First-principles data

[PBEsol] barium manganese oxide (BaMn3O4) [Cmmm, No. 65]: volume of the unit cell (16 atoms) = 232.4 Å³
[PET-MAD-S 1.6 (machine-learned potential)] In6N2As3Sb [P3m1, No. 156]: unit cell volume (Z = 1) = 295.3 Å³
[r2SCAN] barium strontium germanide (BaSr3Ge2) [P21/m, No. 11]: volume of the conventional unit cell = 421.1 Å³, number of formula units Z = 2, volume per atom = 35.09 Å³
[PET-OMAD-S (machine-learned potential)] Ga6P3Sb2As [C2, No. 5]: volume of the conventional unit cell = 554.0 Å³, number of formula units Z = 2, volume per atom = 23.09 Å³
[rev-vdW-DF2] β-indium(III) selenide: volume of the conventional unit cell (hexagonal axes, Z = 3) = 382.0 Å³
[r2SCAN] Ti-Mo-Cu compound Ti6MoCu [I4/mmm, No. 139]: volume of the unit cell (Z = 2) = 257.1 Å³
[r2SCAN] K2S [Fm-3m]: cell volume V = 406.2 Å³, number of formula units Z = 4
[PBEsol] strontium scandium niobium oxide (Sr2ScNbO6) [P4/mmm, No. 123]: cell volume V (10 atoms) = 131.0 Å³
[HSE06] Co-Ni-Mn compound CoNiMn2 [P4/mmm, No. 123]: unit cell volume (Z = 1) = 49.84 Å³
[r2SCAN] CuS [R-3m]: unit cell volume (hexagonal axes) = 610.2 Å³, number of formula units Z = 18
[r2SCAN+U] CoAs2O6 [P-31m, No. 162]: volume of the conventional unit cell (9 atoms) = 89.46 Å³, volume per atom = 9.940 Å³
[r2SCAN+rVV10] KAuS2O8 [C2/c, No. 15]: unit cell volume (Z = 4) = 643.7 Å³
[PET-OMat-S (machine-learned potential)] barium iridium boride (BaIr3B2) [P6/mmm, No. 191]: unit-cell volume (Z = 1) = 87.50 Å³, volume per atom = 14.58 Å³
[HSE06] lanthanum nickel boride (LaNiB2) [Amm2, No. 38]: unit cell volume (Z = 2) = 122.6 Å³
[r2SCAN] Pd-Pt-In compound Pd6Pt2In [Immm, No. 71]: conventional cell volume (Z = 2) = 277.2 Å³
[MACE-MPA-0 (machine-learned potential)] vanadium disulfide (VS2) [Pnnm, No. 58]: cell volume = 96.40 Å³, number of atoms in the cell = 6